Computed values

NbRh3 on 4H-SiC(000-1)
functional: r2SCAN
interface energy per unit area: 1.02 J m⁻²

ErSi on SiGe(001)
functional: r2SCAN
interface energy per unit area: 0.94 J m⁻²

interface between Hf<sub>3</sub>Ge<sub>2</sub> and CdSe(000-1)
functional: r2SCAN
interface energy per unit area: 0.06 J m⁻²

interface between Ti<sub>5</sub>Ge<sub>3</sub> and AlN(000-1)
functional: r2SCAN
interface energy per unit area: 1.09 J m⁻²

interface between NiSi and InAlAs<sub>2</sub>(110)
functional: r2SCAN
interface energy per unit area: 1.11 J m⁻²

interface between WSi<sub>2</sub> and In<sub>2</sub>AsP(110)
functional: r2SCAN
interface energy per unit area: 1.96 J m⁻²

interface between NbC and ZnO(000-1)
functional: r2SCAN
interface energy per unit area: -1.42 J m⁻²

interface between HfSi<sub>2</sub> and Si(111), with interfacial C
functional: r2SCAN
interface energy per unit area: 1.32 J m⁻²